Calculated properties

hexagonal Ti2BP (space group P63/mmc) by HSE06 hybrid DFT -> formation enthalpy -0.96 eV atom⁻¹